Computed values

tetragonal CaMgSe2 (P4/mmm) was studied in WC (remark: doubtful: it includes the strain energy of another functional's geometry), where its energy relative to the R-3m phase equals 37.40 meV/atom.